Q: What does DFT (r2SCAN) give for CaY2S3 (space group P-3m1)?
A: The computed band gap is 0.00 eV.

Task: estimate the GAM result for HfZnN2 (space group R-3m, #166).
Answer: computed band gap 1.62 eV

Task: estimate the DFT (r2SCAN) result for NpNaTe2O8 (space group P-1, #2).
Answer: computed band gap 0.85 eV

Q: What does hybrid DFT (HSE06) give for AuLi3 (space group Fm-3m, #225)?
A: The computed band gap is 0.00 eV.

Task: estimate the GW (G0W0 from HSE06) result for Ca2SrTeO6 (space group R-3, #148).
Answer: computed band gap 6.43 eV

Q: What does hybrid DFT (HSE06) give for aragonite-type SrCO3?
A: The computed band gap is 6.48 eV.

Q: What does DFT (r2SCAN) give for OsCd3Na3O8 (space group R-3m, #166)?
A: The computed band gap is 0.00 eV.

Task: estimate the r2SCAN+rVV10 result for Bi3SnSb4 (space group Amm2, #38).
Answer: computed band gap 0.00 eV

Q: What does hybrid DFT (HSE06) give for Sn2Ni2NbY (space group Pmn2_1, #31)?
A: The computed band gap is 0.50 eV.

Task: estimate the DD-r2SCANH result for MgCN2 (space group I-42d, #122).
Answer: computed band gap 7.21 eV

Q: What does OFR2 give for PtTeO (space group P4/nmm) (on the lattice of NiTeO)?
A: The computed band gap is 0.00 eV.

Q: What does hybrid DFT (HSE06) give for LiNaK2Se2 (space group Ibam, #72)?
A: The computed band gap is 3.31 eV.